Calculations on CuAg2Mg(1 0 0) surface (space group No. 119) (7.9 Å film) with EAM (force field) yield an E_surf of 0.85 J/m2.